DFT results

With DFT-r2SCAN, we obtain for a neutral Rh vacancy in HfRh3B (Pm-3m) (35-atom cell) a mean outward shift of the defect site's first shell of neighbours of -1.175 Å and a largest shift of a host atom of 1.175 Å.